Calculated properties

At the HSE06 level, Zn6S2SeTe3 [Cm] shows a mean atomic volume of 24.8 Å^3/atom.